Crystal  Space group  Method  Remark  Result
Lu2TiO5  No. 63  HSE  -  computed E_g (direct) 4.87 eV; computed fundamental gap including spin–orbit effects 4.78 eV; computed E_g^dir (with SOC) 4.85 eV
NbV2Fe3  No. 123  r²SCAN  -  EFG tensor eigenvalue V_zz for Nb 0.10 ×10²¹ V/m²; η of the EFG at Nb 0.00; magnitude of the Nb quadrupole coupling constant 0.786 MHz; highest-frequency Nb NQR line 0.131 MHz; EFG tensor eigenvalue V_zz for V 0.05 ×10²¹ V/m²; η of the EFG at V 0.00
ordered Sc0.25Ga0.375Al0.375N  No. 6  sX-LDA  -  computed max. energy gap near E_F 3.683 eV; computed occupied-unoccupied gap 3.683 eV
Ba4Mn4CrO3(PO4)(P2O7)3  No. 1  r2SCAN+U  the magnetic order is undecided  site magnetic moment (max.) 4.20 μ_B; net magnetization 0.02 T; magnetic energy difference ΔE = E_other − E_FM (lowest-energy other order) -11 meV per magnetic atom
Sc3Ag2Zn9  No. 71  r²SCAN  -  density of states at the Fermi level 0.48 per eV per atom
EuSi  No. 63  r²SCAN  -  number of 5d electrons per europium atom in filled states 1.7; band center ε_5d − E_F of occupied Eu states -2.32 eV; number of 4f electrons per europium atom in filled states 6.8; band center ε_4f − E_F of occupied Eu states -0.34 eV; number of 3p electrons per silicon atom in filled states 2.8; band center ε_3p − E_F of occupied Si states -2.50 eV
Cu4Au3Zn4  No. 71  r²SCAN  -  ε_2 at 0.5 eV excluding the intraband (Drude) term 88; ε_2 at 0.75 eV excluding the intraband (Drude) term 47; ε_2 at 1 eV excluding the intraband (Drude) term 23; ε_2 at 1.25 eV excluding the intraband (Drude) term 14; ε_2 at 1.5 eV excluding the intraband (Drude) term 13; ε_2 at 2 eV excluding the intraband (Drude) term 12
V5Ga2C3  No. 166  LDA  -  theoretical density 6.66 g/cm3; ΔE vs. competing phases 0 meV/atom; total density of states (TDOS) at E_F 0.49 per eV per atom